Calculations on K5Hf2F13 in C2/m (at 300 K) with r2SCAN yield a Λ_median of heat-carrying phonons of 10 nm, a median phonon group velocity (heat-carrying modes) of 1.9 km s⁻¹ and a median phonon scattering time for heat-carrying modes of 4.7 ps.
With r2SCAN, we obtain for Ta4Ge2C in Pbam a DOS(E_F) (with SOC) of 0.34 per eV per atom.
With r²SCAN+rVV10, we obtain for TlCuBr5 in C2/c an average electron effective mass of 0.47 m₀.
Calculations on MoSi2(101) deposited on Se(10-10) with r²SCAN+rVV10 yield a shortest film–substrate distance of 2.22 Å and an interface dipole of 0.24 eV.